DFT results

formula, space group, system, method, result
Pt₃AgCd₂, "P4/mmm, No. 123", constrained to the Pt₃AgZn₂ lattice, optB88-vdW, density of states within about 0.2 eV of the Fermi level 0.286 states/eV per atom
NaPd6Si4, P-6m2, (0001) surface, RPBE, adsorption energy of OH by RPBE -0.53 eV
HoSeF, Pnma, -, r²SCAN, elastic constant (C44) 37.5 GPa; elastic constant (C55) 40.2 GPa; elastic constant (C66) 21.1 GPa
Tl2Ca3F8, C2/m, -, r2SCAN+rVV10, calculated least direct gap with spin-orbit coupling 4.97 eV
LiRhNiGa, F-43m, -, GGA-PBEsol, density of states within about 0.2 eV of the Fermi level 0.352 states/eV per atom; mean Fermi velocity 5.796 10⁵ m/s; shear modulus (Hill average) 70.06 GPa; Young's modulus (Hill average) 182.7 GPa; elastic constant C11 217.7 GPa; elastic constant C12 124.4 GPa
Pd₅Ag₄Zn, "P4/mmm, No. 123", -, r²SCAN, resistivity times mean free path along worst axis 13.3 ×10⁻¹⁶ Ω m²
ordered Cd₀.₄Hg₀.₆Se, "R3m, No. 160", -, r²SCAN, calculated band gap 0.00 eV
CuTaO3, R-3, -, r2SCAN shifted to the HSE06 gap, refractive index at 589 nm (across c) 2.69; refractive index at 589 nm (along c) 2.48